Formula, Symmetry, Method, Result
LiHgInBr4, C2/m, r2SCAN+rVV10, 5d-projected electron count per Hg site in the occupied bands 10; Hg 5d-band center vs. VBM (occupied states) -4.23 eV; 5s-projected electron count per In site in the occupied bands 0.9; In 5s-band center vs. VBM (occupied states) -6.89 eV; 5p-projected electron count per In site in the occupied bands 1.5; 4p-projected electron count per Br site in the occupied bands 5.4
bixbyite gallium sesquioxide, -, DFT-r2SCAN, 4s-projected electron count per Ga site in the occupied bands 0.5; Ga 4s-band center vs. VBM (occupied states) -5.56 eV; 4p-projected electron count per Ga site in the occupied bands 0.7; Ga 4p-band center vs. VBM (occupied states) -3.36 eV; 2p-projected electron count per O site in the occupied bands 4.9; O 2p-band center vs. VBM (occupied states) -2.39 eV
SrMgSn, P4/nmm, DFT-r2SCAN, 5s-projected electron count per Sn site in the occupied bands 1.7; E_F-referenced center of mass of the occupied Sn 5s partial DOS -7.43 eV; 5p-projected electron count per Sn site in the occupied bands 4.5; E_F-referenced center of mass of the occupied Sn 5p partial DOS -2.01 eV
Ti2Pd2Zn3, C2/m, DFT-r2SCAN, 3d-projected electron count per Ti site in the occupied bands 3.0; E_F-referenced center of mass of the occupied Ti 3d partial DOS -1.98 eV; 4d-projected electron count per Pd site in the occupied bands 9.3; E_F-referenced center of mass of the occupied Pd 4d partial DOS -4.03 eV; 3d-projected electron count per Zn site in the occupied bands 10; E_F-referenced center of mass of the occupied Zn 3d partial DOS -7.61 eV